Calculated properties

According to PET-MAD-S 1.6 (machine-learned potential), Nb4TaMo3 [P4/mmm] has a cell volume of 137.5 Å³ and a number of atoms in the cell of 8.
According to r²SCAN, Y5Sn3 [P6_3/mcm] has a unit cell volume (16 atoms) of 457.9 Å³.
According to r2SCAN+rVV10, IrIn31Sb32 [C2] has a unit cell volume (Z = 2) of 4401 Å³.
According to HSE06, IrCo2CuAl4 [R-3m] (remark: doubtful: the cells may be in different spin or electronic states, so their differences needn't come from the stated change) has a unit cell volume (hexagonal axes) of 293.6 Å³ and a number of formula units Z of 3.
According to PET-MAD-S 1.6 (machine-learned potential), La3Y5ScGa6 [F222] has a volume of the unit cell (Z = 4) of 1610 Å³.
According to r²SCAN, pyrite-type RuS2 [Pa-3] has a volume of the unit cell of 178.6 Å³ and a number of formula units Z of 4.
At the HSE06 level, CeFe2Si2 [I4/mmm] shows a unit cell volume of 146.7 Å³ and a number of atoms in the cell of 10.
According to r2SCAN+rVV10, Ca4Zn2As2Te3 [P-3m1] has a unit cell volume of 291.4 Å³ and a number of formula units Z of 1.
At the r²SCAN level, La4PdPt3Si4 [Cc] shows a conventional cell volume of 1068 Å³, a number of formula units Z of 4 and a volume per atom of 22.26 Å³.
According to HSE06, LiNdGeO4 [Pbcn] has a unit cell volume of 328.7 Å³ and a number of atoms in the cell of 28.
According to r2SCAN0, Na2BeCl4 [Pnma] has a volume of the conventional unit cell (28 atoms) of 647.9 Å³.
According to GGA-PBEsol, ZrTiN2 [P4/mmm] has a unit cell volume of 42.83 Å³ and a number of atoms in the cell of 4.
At the r²SCAN level, langasite-type La3Ga5HfO14 shows a conventional cell volume of 307.7 Å³, a number of formula units Z of 1 and a volume per atom of 13.38 Å³.
At the r²SCAN level, Rb2AlHF4 [P4/mmm] shows a unit cell volume of 141.8 Å³ and a number of atoms in the cell of 8.
According to GGA-PBEsol, BaSi [Pnma] has a unit cell volume (Z = 4) of 238.3 Å³.
According to r²SCAN, MgZn3O4 [Pm-3m] has a volume of the unit cell of 76.96 Å³ and a number of formula units Z of 1.
At the GGA-PBE level, Cu2AlInF8 [Immm] shows a cell volume of 338.4 Å³ and a number of atoms in the cell of 24.
According to WC, Heusler VFe2Al has a conventional cell volume of 181.8 Å³, a number of atoms in the cell of 16 and a volume per atom of 11.36 Å³.
According to r²SCAN, TaWSb [P4/nmm] has a unit cell volume (6 atoms) of 123.3 Å³ and a volume per atom of 20.55 Å³.
At the optB88-vdW level, HfTaS2Se2 [Cm] shows a volume of the conventional unit cell (Z = 2) of 266.1 Å³ and a volume per atom of 22.18 Å³.
According to EAM (force field), TiAg3 [Fm-3m] has a unit-cell volume (16 atoms) of 283.0 Å³.
At the r2SCAN+rVV10 level, Ni2SeS [R-3m] shows a unit cell volume (hexagonal axes) of 178.4 Å³ and a number of atoms in the cell of 12.
According to r²SCAN, MgMnZn4Se6 [P-6] has a unit cell volume of 278.3 Å³ and a number of formula units Z of 1.
At the PET-MAD-S 1.6 (machine-learned potential) level, Rb2Na2HgAs2 [R-3m] shows a conventional cell volume (hexagonal axes) of 754.0 Å³ and a number of formula units Z of 3.
At the rigid-ion Morse (force field) level, Ba2ZrSnO6 [P4/mmm] shows a volume of the unit cell (10 atoms) of 144.3 Å³.
At the PET-OMat-S (machine-learned potential) level, Pt4Se [P-42_1c] shows a volume of the unit cell (10 atoms) of 165.5 Å³ and a volume per atom of 16.55 Å³.
At the WC level, NbPt3 [Pm-3m] shows a volume of the unit cell of 62.11 Å³ and a number of formula units Z of 1.
At the GGA-PBEsol level, Fe5CoPtNi [P4/mmm] shows a unit cell volume (Z = 1) of 92.81 Å³.
According to optB88-vdW, Ti2SSeTe2 [Pm] has a unit cell volume of 148.8 Å³ and a number of atoms in the cell of 6.
According to r2SCAN+rVV10, Hg2SiSe4 [Pc] has a volume of the conventional unit cell of 362.9 Å³ and a number of formula units Z of 2.
At the GGA-PBE level, Li4Hf2SiGeO10 [P-4m2] shows a volume of the conventional unit cell of 204.7 Å³ and a number of formula units Z of 1.
According to r²SCAN, Cd4HgTe5 [Imm2] has a unit cell volume of 706.4 Å³ and a number of formula units Z of 2.